{"formula": "Sc3YAs4", "sg": "Cmmm", "xc": "DFT-r2SCAN", "atomic volume [Å^3/atom]": 21.6}
{"formula": "PdMn2O6", "sg": "P-31m", "xc": "r2SCAN+U+rVV10", "electron band mass [m_e]": 1.50}
{"formula": "AuBaP", "sg": "P63/mmc", "case": "tin incorporated on the phosphorus sublattice (SnP), 12.5% Sn-doped", "xc": "DFT-r2SCAN", "near-Fermi-level density of states (DOS, window half-width ≈ 0.4 eV) [states/eV per atom]": 0.188}
{"formula": "Au5TiMg4", "sg": "Pmmm", "xc": "DFT-r2SCAN", "density of states at the Fermi level [per eV per atom]": 0.37}
{"formula": "MnCe3C3", "sg": "Cmcm", "case": "(111)-oriented surface", "xc": "DFT-r2SCAN", "surface energy σ [J/m²]": 1.28}
{"formula": "NaBiMgS3", "sg": "P21/m", "xc": "r2SCAN shifted to the HSE06 gap", "static refractive index n(0)": 2.76, "high-frequency dielectric constant ε∞": 7.61, "refractive index at 589 nm": 3.05, "long-wavelength refractive-index anisotropy": 0.192, "optical anisotropy Δn (589 nm)": 0.263, "direct-transition absorption onset at α = 1 × 10⁴ cm⁻¹ [eV]": 2.65}
{"formula": "silicon triboride (110) [Imma] with a FeCo(110) [Pm-3m] overlayer", "xc": "r2SCAN+rVV10", "remark": "this method failed a lab check: work of separation", "work per unit area to separate the interface into two free surfaces [J/m²]": 3.29}
{"formula": "AuBa2N", "sg": "R3m", "xc": "DFT-r2SCAN", "calculated VBM–CBM gap [eV]": 1.03}
{"formula": "InMg2", "sg": "P-62m", "xc": "DFT-r2SCAN", "atomic volume [Å^3/atom]": 22.6}
{"formula": "Cd4S2SeTe", "sg": "I-42m", "xc": "DFT-r2SCAN", "lowest Γ-point phonon frequency excluding acoustic modes (imaginary reported as negative) [cm^-1]": 45.39, "directionally averaged lattice thermal conductivity κL at room temperature [W/m-K]": 5.330, "300 K lattice thermal conductivity (LTC) transverse to the c axis [W/m-K]": 5.577, "κL along the c axis at room temperature [W/m-K]": 4.834, "mean κ_lat of the monoisotopic crystal at room temperature [W/m-K]": 5.420}
{"formula": "Y2O", "sg": "I41/amd", "xc": "DFT-r2SCAN", "calculated VBM–CBM gap [eV]": 0.00}
{"formula": "Nb4CrS8", "sg": "P63/mmc", "xc": "DFT-r2SCAN", "net spin moment [μB per atom]": 0.00}
{"formula": "anti-bixbyite Mg3N2", "case": "Mg 2p3/2 photoelectron line", "xc": "DFT-HSE06", "binding energy below the valence band edge [eV]": 47.47}
{"formula": "LaPb3(111) [Pm-3m]/potassium antimonide (10-10) [P63/mmc] stack, lattice match 2", "xc": "r2SCAN+rVV10 with HSE06 band edges", "remark": "this method failed a lab check: a barrier's change between two metals on one substrate", "φBn [eV]": 0.171, "φBp [eV]": 0.697}
{"formula": "SrCaZnP2", "sg": "Cmc21", "xc": "DFT-r2SCAN", "electron band mass [m_e]": 0.57}
{"formula": "KSnH", "sg": "Ama2", "case": "-3% biaxial strain in the (001) plane", "xc": "DFT-PBEsol", "atomic volume [Å^3/atom]": 25.9}